First-principles data

orthorhombic TiZrHf$_2$O$_8$ (Pmm2, orthorhombic) by DFT-LDA => volume of the conventional unit cell 124.2 Å³, number of formula units Z 1
trigonal BAl$_5$N$_4$P$_2$ (P3m1, trigonal) by PET-MAD-S 1.6 (machine-learned potential) => unit-cell volume 145.0 Å³, number of atoms in the cell 12
orthorhombic Zn$_2$AgCu$_5$ (Amm2, orthorhombic) by r2SCAN meta-GGA => unit cell volume 203.0 Å³, number of formula units Z 2, volume per atom 12.69 Å³
tetragonal Pd$_2$Ta$_3$ (I4/mmm, tetragonal) by HSE06 hybrid DFT => volume of the unit cell (Z = 2) 167.0 Å³
rhombohedral Ni$_4$LaSb$_2$ (R$\bar{3}$m, rhombohedral) by MACE-MPA-0 (machine-learned potential) => unit cell volume (hexagonal axes) 373.9 Å³, number of formula units Z 3, volume per atom 17.80 Å³
triclinic MoCa$_2$O$_5$ (P1, triclinic) by HSE06 hybrid DFT => unit-cell volume (32 atoms) 461.4 Å³
Al2PAs (R3m) by PET-OMat-S (machine-learned potential) => volume of the unit cell (hexagonal axes) 265.9 Å³, number of formula units Z 3
Ca2RuAg3O6 (C2/m) by MACE-MPA-0 (machine-learned potential) => cell volume V (24 atoms) 368.2 Å³